{"compound": "Se8TaVZr2", "space_group": "P-1", "method": "rVV10", "unit cell volume [Å³]": 290.2, "number of atoms in the cell": 12}
{"compound": "PtS6SeTe", "space_group": "Cm", "method": "r²SCAN+D3(BJ)", "unit cell volume [Å³]": 398.1, "number of atoms in the cell": 18}
{"compound": "SnPbSi6", "space_group": "P-42m", "method": "PET-OMAD-S (machine-learned potential)", "unit cell volume [Å³]": 189.3, "number of atoms in the cell": 8}
{"compound": "LiBiTi2O6", "space_group": "R3", "method": "MACE-MPA-0 (machine-learned potential)", "unit cell volume (hexagonal axes) [Å³]": 353.4, "number of atoms in the cell": 30}
{"compound": "HfMoN2", "space_group": "P-6m2", "method": "PET-OMAD-S (machine-learned potential)", "unit cell volume [Å³]": 42.65, "number of formula units Z": 1}
{"compound": "Hf6NO", "space_group": "R-3", "method": "r2SCAN", "unit cell volume (hexagonal axes) [Å³]": 413.8, "number of formula units Z": 3}
{"compound": "Mo", "space_group": "Im-3m", "method": "rSCAN", "unit cell volume [Å³]": 31.28, "number of atoms in the cell": 2}
{"compound": "As2Ca4S", "space_group": "P3m1", "method": "PBEsol", "unit cell volume [Å³]": 247.2, "number of atoms in the cell": 7, "volume per atom [Å³]": 35.32}
{"compound": "zinc-blende CuI", "method": "GFN1-xTB (tight binding)", "unit cell volume [Å³]": 237.5, "number of formula units Z": 4}
{"compound": "O3SrV", "space_group": "P-1", "method": "r²SCAN+U", "unit cell volume (Z = 2) [Å³]": 144.5, "volume per atom [Å³]": 14.45}
{"compound": "vacancy-ordered double perovskite Cl6Cs2Ti", "method": "PET-MAD-S 1.6 (machine-learned potential)", "unit cell volume (Z = 4) [Å³]": 1094}
{"compound": "Al3B2P5", "space_group": "Imm2", "method": "MS1", "unit cell volume (20 atoms) [Å³]": 334.3}
{"compound": "B1 CSi", "method": "PET-MAD-S 1.6 (machine-learned potential)", "unit cell volume [Å³]": 65.65, "number of atoms in the cell": 8}
{"compound": "BGa3P4", "space_group": "P-4m2", "method": "GFN1-xTB (tight binding)", "unit cell volume [Å³]": 158.3, "number of atoms in the cell": 8}
{"compound": "beta-Al2Ca3N4", "method": "r2SCAN", "unit cell volume [Å³]": 477.0, "number of formula units Z": 4, "volume per atom [Å³]": 13.25}
{"compound": "Ge5Si3Sn2", "space_group": "R3m", "method": "r2SCAN", "unit cell volume (hexagonal axes) [Å³]": 724.4, "number of formula units Z": 3}
{"compound": "CsRb2InCl6", "space_group": "R3", "method": "HSE06", "unit cell volume (hexagonal axes, Z = 3) [Å³]": 1112}
{"compound": "BeZnAsI", "space_group": "Pna21", "method": "r²SCAN+rVV10", "unit cell volume [Å³]": 377.1, "number of formula units Z": 4}
{"compound": "Ge6HfMn2Zr2", "space_group": "Pmmn", "method": "PBE", "unit cell volume [Å³]": 374.4, "number of atoms in the cell": 22}
{"compound": "FeIrN4", "space_group": "P2_12_12", "method": "r2SCAN", "unit cell volume [Å³]": 100.2, "number of formula units Z": 2}
{"compound": "HNaS", "space_group": "R3m", "method": "r2SCAN", "unit cell volume (hexagonal axes) [Å³]": 153.5, "number of formula units Z": 3, "volume per atom [Å³]": 17.06}
{"compound": "HgPbSr", "space_group": "P6_3mc", "method": "PBE", "unit cell volume (6 atoms) [Å³]": 189.7}
{"compound": "Ag2Ca3", "space_group": "P4/mbm", "method": "r2SCAN", "unit cell volume [Å³]": 288.0, "number of atoms in the cell": 10}
{"compound": "CaF6U", "space_group": "Fm-3m", "method": "r²SCAN+U", "unit cell volume (32 atoms) [Å³]": 701.1}
{"compound": "W5Si3-type Cr5Si3", "method": "r2SCAN", "unit cell volume [Å³]": 390.1, "number of formula units Z": 4}
{"compound": "Mo2CuNiAl8", "space_group": "P4/mmm", "method": "PET-MAD-S 1.6 (machine-learned potential)", "unit cell volume [Å³]": 206.1, "number of formula units Z": 1}
{"compound": "Hf3LiSe6", "space_group": "P-3m1", "method": "rev-vdW-DF2", "unit cell volume [Å³]": 226.5, "number of formula units Z": 1}
{"compound": "Ba2Pt4AgSn3", "space_group": "P-4m2", "method": "r2SCAN", "unit cell volume [Å³]": 239.7, "number of formula units Z": 1, "volume per atom [Å³]": 23.97}
{"compound": "NaPd4Sn4", "space_group": "I4/m", "method": "r2SCAN", "unit cell volume [Å³]": 415.8, "number of formula units Z": 2}
{"compound": "MoNb", "space_group": "I4_1/amd", "method": "LDA", "unit cell volume [Å³]": 254.2, "number of formula units Z": 8}
{"compound": "HgSe", "space_group": "P4_2/mnm", "method": "r2SCAN", "unit cell volume [Å³]": 249.0, "number of atoms in the cell": 8}
{"compound": "MnB2", "space_group": "P6/mmm", "method": "PBE", "remark": "not the ground state", "unit cell volume [Å³]": 22.63, "number of atoms in the cell": 3, "volume per atom [Å³]": 7.544}